When orthorhombic Sc₂Mn₃Co (Cmcm) is calculated with DFT-r2SCAN, the spontaneous magnetization is 0.30 T and the spin polarization at E_F is -15 %.
When tetragonal FeNi₃Pd₁₂ (P4/mmm) is calculated with DFT-r2SCAN, the spontaneous magnetization is 0.53 T.
We ran DFT-r2SCAN on tetragonal Sc₄CSb₂ (I4/mmm) and found that its spontaneous magnetization is 0.095 T and its spin polarization at E_F is 30 %.
When tetragonal FePt₄Au (P4/mmm) is calculated with DFT-r2SCAN, the spontaneous magnetization is 0.54 T and the spin polarization at E_F is -27 %.
When triclinic Ag₃Ru(NH₃)₆(CN)₆·2H₂O (P1̄) is calculated with r²SCAN+rVV10, the spontaneous magnetization is 0.025 T.
We ran DFT-r2SCAN on V2Fe2Au (P4/mbm) and found that its spontaneous magnetization is 0.15 T and its spin polarization at E_F is -55 %.
We ran DFT-r2SCAN on full-Heusler MnCo₂As and found that its spontaneous magnetization is 1.48 T and its spin polarization at E_F is 100 %.
When tetragonal Ag₅CuBr₈ (I4̄) is calculated with r²SCAN+rVV10, the spontaneous magnetization is 0.054 T and the spin polarization at E_F is -26 %.
When trigonal Fr₂PaCl₆ (P3̄m1) is calculated with r²SCAN+rVV10, the spontaneous magnetization is 0.039 T.
We ran DFT-r2SCAN on NiFeCr4S8 (F-43m) and found that its spontaneous magnetization is 0.29 T and its spin polarization at E_F is 100 %.
When tetragonal Cs₂NbBr₂Cl₄ (I4/mmm) is calculated with r²SCAN+rVV10, the spontaneous magnetization is 0.041 T.
We ran r²SCAN+rVV10 on orthorhombic RbAuNpS₃ (Cmcm) and found that its spontaneous magnetization is 0.23 T.
We ran r²SCAN+U+rVV10 on KFe3Cl8 (C2/m) and found that its spontaneous magnetization is 0.19 T and its spin polarization at E_F is -100 %.
When cubic LaMgFe₄ (F4̄3m) is calculated with DFT-r2SCAN, the spontaneous magnetization is 1.11 T and the spin polarization at E_F is -46 %.
We ran DFT-r2SCAN on orthorhombic Sr₈Ca₂Ag (Immm) and found that its spontaneous magnetization is 0.021 T and its spin polarization at E_F is 14 %.
When CaNi2F6 (P-31m) is calculated with r²SCAN+U, the spontaneous magnetization is 0.41 T.
We ran DFT-r2SCAN on Fe3Ni5 (Cmmm) and found that its spontaneous magnetization is 1.64 T and its spin polarization at E_F is -51 %.
When V3Cr2Mn (P4/mmm) is calculated with DFT-r2SCAN, the spontaneous magnetization is 0.21 T and the spin polarization at E_F is -66 %.
We ran r²SCAN+U on orthorhombic Mn₇SbO₈(AsO₄) (Imma) and found that its spontaneous magnetization is 0.23 T.
When Rb3NbF7 (Cm) is calculated with DFT-r2SCAN, the spontaneous magnetization is 0.054 T.
When tetragonal Sr₂NiRh₄Sb₃ (P4̄m2) is calculated with DFT-r2SCAN, the spontaneous magnetization is 0.063 T and the spin polarization at E_F is -1 %.
We ran DFT-r2SCAN on La5Mg4Ag (P4/mmm) and found that its spontaneous magnetization is 0.010 T and its spin polarization at E_F is 12 %.
When monoclinic In₃MoO₇ (P2₁) is calculated with r²SCAN+U, the spontaneous magnetization is 0.087 T.
When monoclinic Li₃Mn₂Br₈ (C2/m) is calculated with r²SCAN+U+rVV10, the spontaneous magnetization is 0.31 T and the spin polarization at E_F is 100 %.
We ran r²SCAN+U on rhombohedral ZnMn₂GeO₆ (R3) and found that its spontaneous magnetization is 0.92 T.
We ran DFT-r2SCAN on orthorhombic NiPdPtAl (Pmmm) and found that its spontaneous magnetization is 0.17 T and its spin polarization at E_F is -64 %.
When tetragonal CaNiRh₂B (P4/mmm) is calculated with DFT-r2SCAN, the spontaneous magnetization is 0.12 T and the spin polarization at E_F is -74 %.
We ran r²SCAN+rVV10 on orthorhombic FrAuUSe₃ (Cmcm) and found that its spontaneous magnetization is 0.13 T.
When trigonal RbAgRhCl₆ (P312) is calculated with r²SCAN+rVV10, the spontaneous magnetization is 0.045 T and the spin polarization at E_F is -100 %.
We ran DFT-r2SCAN on monoclinic Y₂CuPdO₆ (P2₁/c) and found that its spontaneous magnetization is 0.10 T.
When triclinic Y₆IrBr₁₀ (P1̄) is calculated with r²SCAN+rVV10, the spontaneous magnetization is 0.022 T.
We ran DFT-r2SCAN on rhombohedral Mn₂NiPtSb₂ (R3m) and found that its spontaneous magnetization is 0.86 T and its spin polarization at E_F is 44 %.